DFT results

According to r2SCAN+rVV10, KTlMgBr4 [P21/m, no. 11] has an occupied Br 4p band centre relative to the VBM of -1.16 eV.